r2SCAN shifted to the HSE06 gap gives YGeF7 (P21) an onset of direct absorption at 1 per μm of 8.77 eV, a calculated onset above band gap of 0.18 eV, an onset of direct absorption at 10 per μm of 9.29 eV, a direct absorption at 589 nm of 0.00 per μm and an efficiency of an ideal solar cell 0.5 μm thick by direct absorption of 0.0 %.

r2SCAN shifted to the HSE06 gap predicts that Rb2ZrW3O12 (#166) has an onset of direct absorption at 1 per μm of 4.14 eV, a calculated onset above band gap of 0.17 eV, an onset of direct absorption at 10 per μm of 4.66 eV, a direct absorption at 589 nm of 0.00 per μm and an efficiency of an ideal solar cell 0.5 μm thick by direct absorption of 0.0 %.

r2SCAN+rVV10 shifted to the HSE06 gap gives C17H20F2N4O3S (#1) an onset of direct absorption at 1 per μm of 4.62 eV, a calculated onset above band gap of 0.40 eV, an onset of direct absorption at 10 per μm of 5.54 eV, a direct absorption at 589 nm of 0.00 per μm and an efficiency of an ideal solar cell 0.5 μm thick by direct absorption of 0.0 %.

r2SCAN shifted to the HSE06 gap predicts that monoclinic lithium hexafluoroaluminate has an onset of direct absorption at 1 per μm of 10.66 eV, a calculated onset above band gap of 0.21 eV, an onset of direct absorption at 10 per μm of 11.13 eV, a direct absorption at 589 nm of 0.00 per μm and an efficiency of an ideal solar cell 0.5 μm thick by direct absorption of 0.0 %.

r2SCAN+U shifted to the HSE06 gap predicts that ZnCoTi(PO4)3 (R3c) has an onset of direct absorption at 1 per μm of 3.12 eV, a calculated onset above band gap of 0.05 eV, an onset of direct absorption at 10 per μm of 3.22 eV, a direct absorption at 589 nm of 0.00 per μm and an efficiency of an ideal solar cell 0.5 μm thick by direct absorption of 3.4 %.

r2SCAN shifted to the HSE06 gap predicts that Ac3AuO6 (#10) has an onset of direct absorption at 1 per μm of 3.65 eV, a calculated onset above band gap of 0.32 eV, an onset of direct absorption at 10 per μm of 4.26 eV, a direct absorption at 589 nm of 0.00 per μm and an efficiency of an ideal solar cell 0.5 μm thick by direct absorption of 0.8 %.

r2SCAN shifted to the HSE06 gap with spin–orbit coupling predicts that Cs3Pb2Cl4F3 (#44) has an onset of direct absorption at 1 per μm of 3.15 eV, a calculated onset above band gap of 0.06 eV, an onset of direct absorption at 10 per μm of 3.88 eV, a direct absorption at 589 nm of 0.00 per μm and an efficiency of an ideal solar cell 0.5 μm thick by direct absorption of 3.0 %.

r2SCAN+U+rVV10 shifted to the HSE06 gap gives Mn4(C2O4)(PO4)2·2H2O (P21/c) an onset of direct absorption at 1 per μm of 4.30 eV, a calculated onset above band gap of 0.62 eV, an onset of direct absorption at 10 per μm of 6.41 eV, a direct absorption at 589 nm of 0.00 per μm and an efficiency of an ideal solar cell 0.5 μm thick by direct absorption of 0.2 %.

r2SCAN+rVV10 shifted to the HSE06 gap predicts that Rb3PbCl5 (#62) has an onset of direct absorption at 1 per μm of 5.46 eV, a calculated onset above band gap of 0.05 eV, an onset of direct absorption at 10 per μm of 5.58 eV, a direct absorption at 589 nm of 0.00 per μm and an efficiency of an ideal solar cell 0.5 μm thick by direct absorption of 0.0 %.

r2SCAN shifted to the HSE06 gap predicts that KZrVO5 (#15) has an onset of direct absorption at 1 per μm of 4.42 eV, a calculated onset above band gap of 0.42 eV, an onset of direct absorption at 10 per μm of 4.75 eV, a direct absorption at 589 nm of 0.00 per μm and an efficiency of an ideal solar cell 0.5 μm thick by direct absorption of 0.0 %.

r2SCAN+rVV10 shifted to the HSE06 gap predicts that C5H12N2S (#15) has an onset of direct absorption at 1 per μm of 4.36 eV, a calculated onset above band gap of 0.13 eV, an onset of direct absorption at 10 per μm of 4.53 eV, a direct absorption at 589 nm of 0.00 per μm and an efficiency of an ideal solar cell 0.5 μm thick by direct absorption of 0.0 %.

r2SCAN+rVV10 shifted to the HSE06 gap gives Cs2B12I12 (#148) an onset of direct absorption at 1 per μm of 3.32 eV, a calculated onset above band gap of 0.66 eV, an onset of direct absorption at 10 per μm of 5.54 eV, a direct absorption at 589 nm of 0.00 per μm and an efficiency of an ideal solar cell 0.5 μm thick by direct absorption of 2.2 %.